Simulation summary

spin-polarised G₀W₀@HSE06 gives LiFeCr4S8 (F-43m, cubic) (start: HSE06) an E(lowest unoccupied d) − E_CBM (G₀W₀/HSE06) of 0.00 eV.